Calculated properties

| crystal | symmetry | case | observed | functional | remark | result |
|---|---|---|---|---|---|---|
| ZrRhPtGa | I-4m2 | - | - | r2SCAN | - | DOS(E_F) (with SOC) 0.13 per eV per atom |
| K2LaAtO6 | Fm-3m | - | - | r2SCAN | - | ΔE_hull 0.0 meV/atom; theoretical density 5.29 g/cm^3; DFT+SOC formation energy -1.646 eV atom⁻¹ |
| Sc5Fe2Au | I4/mcm | - | - | r2SCAN | - | Sc 3d contribution to N(E_F) in states per eV per Sc atom 0.68; Fe 3d contribution to N(E_F) in states per eV per Fe atom 0.41; Au 5d contribution to N(E_F) in states per eV per Au atom 0.036 |
| BaCu2SnS4 | P3121 | Ho on Cu's site | - | r²SCAN with HSE06 band edges | further charges may be stable | 0–0 transition energy for electron capture starting from charge state +1 1.05 eV; lattice reorganization energy λ (e⁻ capture, initial q = +1) 1.16 eV; mean energy of the phonons coupled to electron capture by a center of charge +1 11 meV; lower bound on the Huang–Rhys factor S for electron capture in charge state +1 101.1; classical barrier for electron capture by multiphonon emission at a center of charge +1 0.00 eV |
| hexagonal Ga2S3 | P61 | In substituting for Ga (site 2 of 2), 1 in 12 | undoped Ga2S3 (α): optical gap = 3.42 eV (77 K) | r²SCAN+rVV10 | - | computed maximum bandgap in the neighbourhood of the Fermi energy 2.179 eV; computed energy gap between occupied and unoccupied states 2.179 eV |
| brownmillerite Sr₂In₂O₅ | - | +1.6% biaxial strain parallel to (100), zero out-of-plane strain | - | r2SCAN | - | strain energy per atom 5.452 meV/atom; mean biaxial stress (tension positive) 3.691 GPa |
| Sr₂TiGeO₆ | Fm-3m | - | - | r2SCAN | - | ΔE_hull 9 meV/atom; atomization energy per atom 5.90 eV atom⁻¹; theoretical density 5.69 g/cm^3 |
| NaSrAlH₆ | F-43m | applied [001]–[110] shear of +1.5% | - | r2SCAN | - | lowest q = 0 optical phonon frequency ν_opt (minus sign if imaginary) -67.53 cm^-1; one-third of the trace of the high-frequency dielectric tensor 3.568; directionally averaged long-wavelength refractive index 1.889 |
| MgIn₂ | I4/mmm | neutral In monovacancy (VIn), 27-atom supercell | - | LDA | - | D(E) averaged from about 0.4 eV below to about 0.4 eV above E_F 0.420 states/eV per atom |
| ScHf₂In₃ | P4/mmm | - | - | r2SCAN | - | maximum local spin magnetic moment μ_spin within a sphere 0.45 μ_B |
| LiTl₂GaF₆(11-20) surface | P-3m1 | 8.8 Å thick film | - | PBEsol | - | γ_surf 0.09 J/m2 |
| TaRuRhZn(111) surface | F-43m | top layer Zn, then Ru and, on the other side, top layer Rh, then Ta | - | r2SCAN | - | average surface energy 2.95 J/m2; directionally averaged mean tensile surface stress f 2.4 N/m |
| Cs₂BaNpO₆ | Fm-3m | - | - | r2SCAN | - | magnetic polarization J 0.059 T; degree of spin polarisation at the Fermi energy -98 % |
| popovite (Cu₅O₂(AsO₄)₂) | - | - | - | r2SCAN | - | As–O nearest-neighbor distance 1.68 Å; Cu–O nearest-neighbor distance 1.88 Å |
| Ba₂CrOsO₆ | Fm-3m | temperature: 300 | - | Boltzmann equation in r²SCAN | - | mean relative phonon linewidth at 300 K (BTE, r2SCAN) 1.50 %; wave-like tunneling fraction of the lattice thermal conductivity at 300 K from the Boltzmann transport equation with r2SCAN 2.00 % |
| SrAg₂MnV₂O₈(001) surface | C2/c | top layer half a layer of SrO₂, then V, O, AgO, O, Mn, O, AgO, O, V, SrO₂ and V | - | r²SCAN+U | - | local magnetic moment of the topmost Mn atoms 4.17 μ_B |